Crystal, Space group, Method, Result
CuSr₂Ge₃, Fmmm, DFT-r2SCAN, shortest Cu–Ge bond length 2.37 angstrom; shortest Sr–Ge bond length 3.35 angstrom
Fe₂ErB₂, I4/mmm, DFT-r2SCAN, shortest Fe–B bond length 2.16 angstrom; shortest Er–B bond length 2.67 angstrom
GaIn₂Zr, I4/mmm, DFT-r2SCAN, NN In–In separation 2.90 angstrom; shortest Zr–Ga bond length 2.90 angstrom
RuYCa₂O₆, P2₁/c, DFT-r2SCAN, shortest Ru–O bond length 1.95 angstrom; shortest Y–O bond length 2.22 angstrom; shortest Ca–O bond length 2.33 angstrom
Ir₂TiCa, P4/mmm, DFT-r2SCAN, shortest Ti–Ir bond length 2.63 angstrom; shortest Ca–Ir bond length 3.04 angstrom
AlMg₅Sc₂, Amm2, DFT-r2SCAN, shortest Sc–Al bond length 3.00 angstrom; NN Mg–Mg separation 3.06 angstrom; shortest Sc–Mg bond length 3.06 angstrom
Ba4InP4, P42/nmc, r2SCAN+rVV10, shortest In–P bond length 2.58 angstrom; shortest Ba–P bond length 3.27 angstrom
TaCoO₄, P2/c, r2SCAN+U, shortest Co–O bond length 1.89 angstrom; shortest Ta–O bond length 1.92 angstrom
Na2Hg2OsO6, C2/m, DFT-r2SCAN, shortest Os–O bond length 1.76 angstrom; shortest Hg–O bond length 1.99 angstrom; shortest Na–O bond length 2.31 angstrom
PdTeI₂, P1̄, r2SCAN+rVV10, shortest Pd–Te bond length 2.60 angstrom; shortest Pd–I bond length 2.74 angstrom; shortest Te–I bond length 2.88 angstrom
ZnZr₂Sc, Cm, DFT-r2SCAN, shortest Sc–Zn bond length 2.82 angstrom; shortest Zr–Zn bond length 2.83 angstrom
Y₆CaTe₈, Fm3̄m, r2SCAN+rVV10, shortest Y–Te bond length 3.07 angstrom; shortest Ca–Te bond length 3.15 angstrom
Zn₄AuAg₄, I4/mmm, DFT-r2SCAN, shortest Ag–Zn bond length 2.69 angstrom; shortest Au–Zn bond length 2.76 angstrom
Ta₄CN, C2/m, DFT-r2SCAN, shortest Ta–C bond length 2.17 angstrom; shortest Ta–N bond length 2.17 angstrom
Pt4B, R-3m, DFT-r2SCAN, shortest Pt–B bond length 2.14 angstrom; NN Pt–Pt separation 2.77 angstrom
Au₄Ca₃, R3̄, DFT-r2SCAN, NN Au–Au separation 2.94 angstrom; shortest Ca–Au bond length 2.94 angstrom
NpTl₂LiCl₆, P2₁/c, r2SCAN+U, shortest Li–Cl bond length 2.58 angstrom; shortest Np–Cl bond length 2.74 angstrom; shortest Tl–Cl bond length 3.22 angstrom
Bi2SiO5, C2/c, DFT-r2SCAN, shortest Si–O bond length 1.62 angstrom; shortest Bi–O bond length 2.21 angstrom
Ni₄ScP₂, P4₂/mnm, DFT-r2SCAN, shortest Ni–P bond length 2.23 angstrom; shortest Sc–P bond length 2.73 angstrom
Na2HfSi4O11, C2/c, DFT-r2SCAN, shortest Si–O bond length 1.60 angstrom; shortest Hf–O bond length 2.04 angstrom; shortest Na–O bond length 2.35 angstrom
CsCl-type InLa, Pm3̄m, DFT-r2SCAN, shortest La–In bond length 3.43 angstrom
Al₂AgTi, P4/mmm, DFT-r2SCAN, shortest Ag–Al bond length 2.80 angstrom; shortest Ti–Al bond length 2.80 angstrom
Rh₂PdNa₂Se₆, C2/m, DFT-r2SCAN, shortest Rh–Se bond length 2.49 angstrom; shortest Pd–Se bond length 2.52 angstrom; shortest Na–Se bond length 2.98 angstrom
YWN3, P21/m, DFT-r2SCAN, shortest W–N bond length 1.82 angstrom; shortest Y–N bond length 2.35 angstrom
LaPdAu11, C2/m, DFT-r2SCAN, NN Au–Au separation 2.73 angstrom; shortest Pd–Au bond length 2.76 angstrom; shortest La–Au bond length 3.27 angstrom
GaPd₄Ca₂Si₃, P4̄m2, DFT-r2SCAN, shortest Pd–Si bond length 2.40 angstrom; shortest Pd–Ga bond length 2.51 angstrom; shortest Ca–Pd bond length 3.18 angstrom
FeNbTa, Ima2, DFT-r2SCAN, NN Fe–Fe separation 2.48 angstrom; shortest Nb–Fe bond length 2.63 angstrom; shortest Ta–Fe bond length 2.63 angstrom
BiY₃O₆, R3̄, DFT-r2SCAN, shortest Y–O bond length 2.22 angstrom; shortest Bi–O bond length 2.33 angstrom
Ta2MoFe, Fm-3m, DFT-r2SCAN, shortest Ta–Fe bond length 2.72 angstrom; shortest Ta–Mo bond length 2.72 angstrom
YMnInBr6, P-31c, r2SCAN+U+rVV10, shortest Mn–Br bond length 2.70 angstrom; shortest Y–Br bond length 2.79 angstrom; shortest In–Br bond length 3.23 angstrom
GaCo₆La₁₂, Im3̄, DFT-r2SCAN, NN Co–Co separation 2.27 angstrom; shortest La–Co bond length 2.80 angstrom; shortest La–Ga bond length 3.67 angstrom
Tb₄N₂Se₃, C2/m, DFT-r2SCAN, shortest Tb–N bond length 2.16 angstrom; shortest Tb–Se bond length 2.83 angstrom